Simulation summary

| crystal | space group | case | theory | offset of the empty surface band minimum below the bulk CBM [eV] | average surface stress (f_xx + f_yy)/2 (positive in tension) [N/m] |
|---|---|---|---|---|---|
| hexagonal La5Si3O13 | P6_3/m | (10-11) slab, terminated by a half layer of O, with La, O, a half layer of O and LaSiO beneath | DFT-r2SCAN | 0.20 | 1.0 |